Calculated properties

With r2SCAN+rVV10, we obtain for C4H2KN5O6 (P2_1/c) an elastic constant C11 of 78.0 GPa, an elastic constant C12 of 11.0 GPa, an elastic constant C13 of 20.9 GPa, an elastic constant C22 of 19.9 GPa, an elastic constant C23 of 17.5 GPa and an elastic constant C33 of 36.4 GPa.

With DFT-r2SCAN, we obtain for RbAlBP2O9H (P2_1/c) an elastic constant C11 of 125 GPa, an elastic constant C12 of 32.8 GPa, an elastic constant C13 of 38.9 GPa, an elastic constant C22 of 64.0 GPa, an elastic constant C23 of 36.3 GPa and an elastic constant C33 of 156 GPa.

Calculations on YLa5P6 (C2/m) with r2SCAN+rVV10 yield an elastic constant C11 of 143 GPa, an elastic constant C12 of 41.8 GPa, an elastic constant C13 of 54.1 GPa, an elastic constant C22 of 143 GPa, an elastic constant C23 of 54.2 GPa and an elastic constant C33 of 130 GPa.

With DFT-r2SCAN, we obtain for Pt3PdBa4 (Pmm2) an elastic constant C11 of 64.1 GPa, an elastic constant C12 of 32.0 GPa, an elastic constant C13 of 31.5 GPa, an elastic constant C22 of 63.2 GPa, an elastic constant C23 of 36.6 GPa and an elastic constant C33 of 60.2 GPa.

Calculations on Ru5Ta2Si (Pbam) with DFT-r2SCAN yield an elastic constant C11 of 496 GPa, an elastic constant C12 of 155 GPa, an elastic constant C13 of 210 GPa, an elastic constant C22 of 492 GPa, an elastic constant C23 of 248 GPa and an elastic constant C33 of 384 GPa.

With r2SCAN+rVV10, we obtain for C27H29NO6S (P1) an elastic constant C24 of 1.3 GPa, an elastic constant C25 of -1.0 GPa, an elastic constant C26 of -0.4 GPa, an elastic constant C34 of -1.7 GPa, an elastic constant C35 of -2.0 GPa and an elastic constant C36 of 2.3 GPa.

Calculations on C10H15CaNO9P2 (P-1) with r2SCAN+rVV10 yield an elastic constant C24 of 3.3 GPa, an elastic constant C25 of 3.4 GPa, an elastic constant C26 of 4.4 GPa, an elastic constant C34 of -3.5 GPa, an elastic constant C35 of 18.2 GPa and an elastic constant C36 of -6.6 GPa.

Calculations on Er(IO3)3·2H2O (P-1) with r2SCAN+rVV10 yield an elastic constant C44 of 26.3 GPa, an elastic constant C55 of 18.3 GPa, an elastic constant C66 of 23.3 GPa, an elastic constant C14 of 3.1 GPa, an elastic constant C15 of -3.6 GPa and an elastic constant C16 of -5.6 GPa.